According to r2SCAN+rVV10, hafnium disulfide (No. 166) has a linear strain along a (%) per 1% increase in volume of 0.11 and a percentage change in lattice constant c for a volume change of 1% of 0.78.

At the HSE06 + spin-orbit coupling level, hole transport in ScLaBa$_{3}$S$_{6}$ (No. 167) shows a thermopower at room temperature for a doping level of 1e+18 cm⁻³ of 634 uV/K, a thermopower at room temperature for a doping level of 1e+19 cm⁻³ of 438 uV/K, a thermopower at room temperature for a doping level of 1e+20 cm⁻³ of 251 uV/K and a thermopower at room temperature for a doping level of 1e+21 cm⁻³ of 110 uV/K.

According to DFT-r2SCAN, Zn$_{5}$Rh$_{6}$Ti (No. 65) has a density of electronic states at ε$_{F}$ of 0.35 per eV per atom.

At the DFT-r2SCAN level, Rb$_{2}$TeOF$_{4}$ (No. 63) shows a m$_{h}$* along c of 19 m_e, a m$_{h}$* along a of 20 m_e and an effective hole mass parallel to b of 49 m_e.